Computed values

a-Si0.51P0.26Y0.23O2.015 was studied in r2SCAN+rVV10 (remark: a learned potential made the glass), where its electronic dielectric constant equals 2.53 and its static dielectric constant equals 6.22.

Within r2SCAN+rVV10, a-Al0.93Hf0.07O1.535 (remark: a learned potential made the glass) is found to have an electronic dielectric constant of 2.95 and a static dielectric constant of 9.75.

a-Si0.83Zr0.09Al0.08O1.96 was studied in r2SCAN+rVV10 (remark: a learned potential made the glass; the cells have voids), where its electronic dielectric constant equals 2.26 and its static dielectric constant equals 4.38.

Within r2SCAN+rVV10, a-Si0.5Ca0.27Al0.23O1.615 (remark: a learned potential made the glass) is found to have an electronic dielectric constant of 2.51 and a static dielectric constant of 7.13.

Within r2SCAN+rVV10, a-Ga0.45In0.36Sn0.11Zn0.08O1.515 (remark: a learned potential made the glass) is found to have an electronic dielectric constant of 4.07 and a static dielectric constant of 14.3.

a-CH (atomic ratio C:H = 50:50, ρ = 2.273 g/cm³) was studied in r2SCAN+rVV10 (remark: a learned potential made the glass; the glass is under strong stress), where its electronic dielectric constant equals 4.44 and its static dielectric constant equals 4.54.

a-Hf0.59La0.41O1.795 was studied in r2SCAN+rVV10 (remark: a learned potential made the glass), where its electronic dielectric constant equals 4.31 and its static dielectric constant equals 22.3.

Within r2SCAN+rVV10, amorphous Si76Mg24 oxide (remark: a learned potential made the glass) is found to have an electronic dielectric constant of 2.28 and a static dielectric constant of 4.77.